Formula, Space group, Case, Functional, Result
SrMgZnAl, F-43m, at 1.5 GPa, DFT (r2SCAN), minimum optical phonon frequency ω_min at the Γ point (imaginary modes negative) 107.1 1/cm
AlGa2P2As, I-4m2, -, DFT (r2SCAN), minimum optical phonon frequency ω_min at the Γ point (imaginary modes negative) 88.73 1/cm; average lattice thermal conductivity at room temperature 32.92 W/(m·K); in-plane (⊥ c) lattice thermal conductivity at room temperature 36.81 W/(m·K); mean κ_lat of the monoisotopic crystal at room temperature 33.52 W/(m·K)
ZnCuY2As2O2, P-4m2, +1.6% biaxial strain in the (110) plane, DFT-PBEsol, minimum optical phonon frequency ω_min at the Γ point (imaginary modes negative) 51.96 1/cm
Li2ThSr2Te5, C2/m, -, DFT-PBEsol, minimum optical phonon frequency ω_min at the Γ point (imaginary modes negative) 44.81 1/cm
InScTe2, P63/mmc, -, HSE03, minimum optical phonon frequency ω_min at the Γ point (imaginary modes negative) 34.00 1/cm
TlHCl2, R-3m, -, DFT (r2SCAN), minimum optical phonon frequency ω_min at the Γ point (imaginary modes negative) -36.54 1/cm; ε∞ (isotropic average) 2.682; directionally averaged long-wavelength refractive index 1.638; birefringence (ne − no) 0.093
SiGe4C, P3m1, "+2.25% uniaxial strain along [1-100], other dimensions held", DFT (r2SCAN), minimum optical phonon frequency ω_min at the Γ point (imaginary modes negative) 70.57 1/cm
NbMo3CN3, P3m1, -, SevenNet-l3i5 (machine-learned potential), minimum optical phonon frequency ω_min at the Γ point (imaginary modes negative) 65.29 1/cm
Lu2C3N6, R-3c, +1.6% uniaxial strain along [1-100], DFT (r2SCAN), minimum optical phonon frequency ω_min at the Γ point (imaginary modes negative) 51.64 1/cm; ε∞ (isotropic average) 3.618; directionally averaged long-wavelength refractive index 1.902
TaNa3Se3S, Cm, -, PET-OMAD-S (machine-learned potential), minimum optical phonon frequency ω_min at the Γ point (imaginary modes negative) 23.67 1/cm
FeCo2PdNi4, P-4m2, -, EAM (force field), minimum optical phonon frequency ω_min at the Γ point (imaginary modes negative) 127.7 1/cm
Pb5Sn3, P-43m, -, DFT (r2SCAN), minimum optical phonon frequency ω_min at the Γ point (imaginary modes negative) 11.46 1/cm